At the LDA level, CsCl-type LuHg (Pm-3m) shows a density of states within about 0.2 eV of the Fermi energy of 0.798 states/eV per atom and a mean Fermi speed of 4.543 10⁵ m/s. According to HSE06, Au2AgSb (P4/mmm) has a density of states within about 0.2 eV of the Fermi energy of 0.272 states/eV per atom and a mean Fermi speed of 11.82 10⁵ m/s. At the mBEEF level, Sn2SiC (P3m1) (uniaxial strain ε = +1% along [0001]) shows a density of states within about 0.2 eV of the Fermi energy of 0.113 states/eV per atom, an energy difference ΔE with respect to the unstrained lattice of 0.536 meV atom⁻¹ and a uniaxial stress (+ tensile, − compressive) of 1.862 GPa. According to LDA (VWN), Te (Pm-3m) has a density of states within about 0.2 eV of the Fermi energy of 0.557 states/eV per atom, a mean Fermi speed of 15.95 10⁵ m/s, an orientationally averaged unscreened plasma frequency of 11.00 eV and an orientationally averaged ρλ figure of merit of 6.479 10⁻¹⁶ Ω m². According to vdW-DF-cx, Ti3SbTe6 (R-3) (at the lattice parameters of Ti3VTe6) has a density of states within about 0.2 eV of the Fermi energy of 0.739 states/eV per atom. According to SCAN, Sc2PdSb3 (P-4m2) (+0.75% biaxial strain parallel to (001)) has a density of states within about 0.2 eV of the Fermi energy of 0.627 states/eV per atom. At the rev-vdW-DF2 level, AgF2 (Immm) (under biaxial strain of +4.5% in the (010) plane, other dimensions fixed) shows a density of states within about 0.2 eV of the Fermi energy of 0.556 states/eV per atom, a mean Fermi speed of 2.135 10⁵ m/s, an energy difference ΔE with respect to the unstrained lattice of 25.00 meV atom⁻¹ and a mean in-plane normal stress in the tension-positive convention of 6.343 GPa. At the PBEsol level, TiV2Mn (Fm-3m) (on the lattice of TiV2Mo) shows a density of states within about 0.2 eV of the Fermi energy of 1.596 states/eV per atom, a mean Fermi speed of 3.205 10⁵ m/s, a spin polarization near EF of -3.90 %, a G_VRH of 29.91 GPa, an aggregate Young's modulus Y (VRH) of 81.88 GPa and an elastic stiffness constant C11 of 183.5 GPa.